CaCu5-type Cu$_{5}$La | PET-OMAD-S (machine-learned potential) | second-order elastic constant C$_{44}$ 28.99 GPa | VRH Poisson's ratio 0.357 | longitudinal wave speed c$_{L}$ in a polycrystal 4.121 km/s | isotropic aggregate V$_{S}$ 1.943 km/s | elastic Debye temperature θ$_{D}$ 262.4 K [measured: Debye temperature = 258.9 K (Haucke compound, polycrystal, calorimetric, low-temperature calorimetry)]
Bi2MgGeTe5 (P3m1) | r²SCAN | density ρ 6.61 g/cm^3 | atomization energy per atom 2.75 eV atom⁻¹
CrGeNi (No. 62) | r²SCAN | formation energy per atom -0.22 eV atom⁻¹
H$_{6}$Ni$_{2}$YZr (No. 38) | r²SCAN | density ρ 5.93 g/cm^3 | energy relative to competing phases 24 meV per atom | atomization energy per atom 3.83 eV atom⁻¹ | density of states at the Fermi level 0.32 per eV per atom